Calculated properties

DFT-r2SCAN predicts that KNdW2O8 (space group C2/m) (at 300 kelvin) has a Λ_median of heat-carrying phonons of 29 nm, a median velocity of the phonons responsible for heat conduction of 2.4 km s⁻¹ and a median τ of heat-carrying phonons of 9.6 ps.

r2SCAN with HSE06 band edges gives O(i) in LaV3O9 (space group P21/m) (remark: further charges may be stable) a FWHM at 300 K of the luminescence from hole capture by a centre of charge -2 of 0.72 eV.

DFT-r2SCAN gives Pd2AgZn9 (space group P4/mmm) an average volume of palladium atoms by Bader partitioning of 17.6 Å³, an average volume of silver atoms by Bader partitioning of 17.6 Å³ and an average volume of zinc atoms by Bader partitioning of 13.0 Å³.

r2SCAN with HSE06 band edges predicts that Ti on Ga's site in Ga4TiO8 (space group C2/m) (site 4i at 0.24 0 0.64, in the growth that favours it most) (remark: further charges may be stable) has a formation energy in the +1 charge state with the Fermi level at the valence band maximum of -3.32 eV.

DFT-r2SCAN predicts that CaNiGa (space group P4/nmm) has a wavelength of the dip in R(λ) of 480 nm and a reflectivity at the dip of 45 %.

r2SCAN+rVV10 predicts that Cs5PtAs2 (space group P63/mmc) has an As-site V_zz of -5.24 ×10²¹ V/m², an asymmetry parameter of the electric field gradient at As of 0.00, a magnitude of the As quadrupole coupling constant of 39.4 MHz and a frequency of the uppermost As NQR line of 19.7 MHz.

DFT-r2SCAN gives Sc3Co2Al (space group P4/mmm) a real part of the dielectric constant at a wavelength of 633 nm of 7.8 and an imaginary part of the relative permittivity at 633 nm of 16.

DFT-r2SCAN gives Rb2KYF6 (space group P21/c) (remark: without LO-TO splitting) a maximum zone-center phonon frequency (no LO-TO splitting) of 465 1/cm.